{"formula": "Ag3In3Ti2Zn3Zr", "sg": "Cmm2", "xc": "hybrid DFT (HSE06)", "cell volume (24 atoms) [Å³]": 433.9, "volume per atom [Å³]": 18.08}
{"formula": "RbCd2As2H", "sg": "I4mm", "xc": "DFT (r2SCAN)", "volume of the unit cell (Z = 2) [Å³]": 301.3, "volume per atom [Å³]": 25.11}
{"formula": "tungsten vanadium carbide (W3VC4)", "sg": "Amm2", "xc": "r²SCAN+SOC", "volume of the conventional unit cell [Å³]": 162.0, "number of formula units Z": 2, "volume per atom [Å³]": 10.12}
{"formula": "Hg2Mg2SSeTe2", "sg": "Amm2", "xc": "vdW-DF-cx", "unit cell volume [Å³]": 484.7, "number of formula units Z": 2}